Calculated properties

RuRhCuGe (F-43m); r2SCAN; unit cell volume 208.5 Å³; number of formula units Z 4